Calculated properties

KAuS2 (P4/mbm) by r2SCAN+rVV10 shifted to the HSE06 gap => calculated energy difference ΔE (absorption onset minus band gap) 0.61 eV, photon energy at which the direct absorption coefficient reaches 10 μm⁻¹ 2.96 eV, direct-transition absorption coefficient α(589 nm) 0.00 per μm, ideal solar conversion efficiency of a 0.5 micron thick PV cell without phonon-assisted absorption 8.6 %
dithallium tritelluride (Tl2Te3) (Cc) by r2SCAN+rVV10 shifted to the HSE06 gap => calculated energy difference ΔE (absorption onset minus band gap) 0.48 eV, photon energy at which the direct absorption coefficient reaches 10 μm⁻¹ 1.32 eV, direct-transition absorption coefficient α(589 nm) 49 per μm, ideal solar conversion efficiency of a 0.5 micron thick PV cell without phonon-assisted absorption 16.1 %
SrCaMgAs2 (Cmc21) by r2SCAN+rVV10 shifted to the HSE06 gap => calculated energy difference ΔE (absorption onset minus band gap) 0.57 eV, photon energy at which the direct absorption coefficient reaches 10 μm⁻¹ 2.75 eV, direct-transition absorption coefficient α(589 nm) 1.0 per μm, ideal solar conversion efficiency of a 0.5 micron thick PV cell without phonon-assisted absorption 16.2 %
TlPuSe2 (P63/mmc) by r2SCAN+rVV10 shifted to the HSE06 gap => calculated energy difference ΔE (absorption onset minus band gap) 0.84 eV, photon energy at which the direct absorption coefficient reaches 10 μm⁻¹ 2.79 eV, direct-transition absorption coefficient α(589 nm) 0.00 per μm, ideal solar conversion efficiency of a 0.5 micron thick PV cell without phonon-assisted absorption 7.0 %
K3LaU2Se6 (C2/m) by r2SCAN+rVV10 shifted to the HSE06 gap => calculated energy difference ΔE (absorption onset minus band gap) 0.00 eV, photon energy at which the direct absorption coefficient reaches 10 μm⁻¹ 1.45 eV, direct-transition absorption coefficient α(589 nm) 17 per μm, ideal solar conversion efficiency of a 0.5 micron thick PV cell without phonon-assisted absorption 32.5 %
Ba2AcIrO6 (C2/m) by r2SCAN shifted to the HSE06 gap => calculated energy difference ΔE (absorption onset minus band gap) 0.15 eV, photon energy at which the direct absorption coefficient reaches 10 μm⁻¹ 2.46 eV, direct-transition absorption coefficient α(589 nm) 1.5 per μm, ideal solar conversion efficiency of a 0.5 micron thick PV cell without phonon-assisted absorption 21.4 %
Y2Ag3BiS6 (C2/m) by r2SCAN shifted to the HSE06 gap => calculated energy difference ΔE (absorption onset minus band gap) 0.71 eV, photon energy at which the direct absorption coefficient reaches 10 μm⁻¹ 2.86 eV, direct-transition absorption coefficient α(589 nm) 0.00 per μm, ideal solar conversion efficiency of a 0.5 micron thick PV cell without phonon-assisted absorption 8.1 %
LaAl3AmO7 (P21) by r2SCAN shifted to the HSE06 gap => calculated energy difference ΔE (absorption onset minus band gap) 0.16 eV, photon energy at which the direct absorption coefficient reaches 10 μm⁻¹ 2.37 eV, direct-transition absorption coefficient α(589 nm) 1.8 per μm, ideal solar conversion efficiency of a 0.5 micron thick PV cell without phonon-assisted absorption 25.4 %